DFT results

- α-Ta(100)/orthorhombic Ag3Sn(001) interface: r²SCAN+rVV10 work of separation 3.02 J/m², shortest distance across 2.78 Å, contact potential -0.45 eV
- orthorhombic CaTi2O4(001)/cubic Ar(110) interface: r²SCAN+rVV10 (remark: this method failed a lab check: work of separation) work of separation 0.16 J/m²
- orthorhombic SrCaSi(100)/orthorhombic P(010) interface: r²SCAN+rVV10 work of separation 0.87 J/m², shortest distance across 2.93 Å, interface dipole -2.06 eV
- cubic CdS(110)/trigonal TiS2(0001) interface: r²SCAN+rVV10 work of separation 0.265 J/m², shortest distance across 2.96 Å, interface dipole -0.0127 eV